DFT results

[r²SCAN+rVV10] orthorhombic Sr2Sn (Pnma): elastic shear modulus = 16 GPa, Young's modulus = 41 GPa
[r²SCAN+U] monoclinic La2NiScO6 (P2_1/c): nearest-neighbour Ni–O distance = 1.90 Å, nearest-neighbour Sc–O distance = 2.06 Å, nearest-neighbour La–O distance = 2.36 Å
[r²SCAN+SOC] cubic TiCrFeGa (F-43m): spin-only saturation magnetization μ₀M_s = 0.66 T
[r²SCAN+DMFT at 600 K, paramagnetic] cubic Ba4TiNb3O12 (Im-3m), double counting: following, bands: r2scan, kelvin: 600: charge gap of the paramagnetic DMFT solution = 0.0 eV, mass enhancement m*/m from DFT+DMFT = 1.29, DMFT Sommerfeld coefficient per mole of formula units = 20.3 mJ/(mol K²), DMFT long-time local moment along one axis in the paramagnetic state, maximum over sites = 0.24 Bohr magnetons, largest DMFT instantaneous on-site magnetic moment (z component) = 1.46 Bohr magnetons
[DFT (r2SCAN)] tetragonal SrMg4In4 (P4_2/nmc): reflectance at 450 nm = 72 %, reflectance at 550 nm = 72 %, reflectance at 633 nm = 71 %, reflectance at 650 nm = 72 %
[WC] Hg3ZnS2Te2 (Amm2): V/N = 28.2 Å^3/atom
[RS-DDH] tetragonal CsRbCa2As2 (P4mm), in the unit cell of CsRbCa2P2: calculated Eg = 2.38 eV
[DFT (r2SCAN)] tetragonal BaLaCo4As4 (P4/mmm): nearest-neighbour Co–As distance = 2.31 Å, nearest-neighbour La–As distance = 3.23 Å, nearest-neighbour Ba–As distance = 3.44 Å
[r²SCAN+rVV10] tetragonal Cs3Ca2I7 (I4/mmm): energy separation between the two highest valence bands = 0.00 eV
[DFT (r2SCAN)] In0.5Cu1.5O (Pn-3m), random-alloy phase (remark: The cell didn't keep the structure that is given, since its atoms moved up to 1.4 Å from their sites, so its values are those of a distorted form): mean Cu–O bond distance in the given structure = 1.86 Å, mean In–O bond distance in the given structure = 2.48 Å
[r²SCAN+rVV10] tetragonal Sr5Sb3O (I4/mcm): E_above_hull = 28 meV/atom, E_coh per atom = 3.99 eV/atom, D_calc = 4.77 g/cc, ΔEf with SOC = -1.665 eV/atom
[hybrid DFT (HSE06)] rhombohedral KSc(CO3)2 (R-3): calculated min. direct gap = 5.80 eV, calculated Eg^SOC = 5.80 eV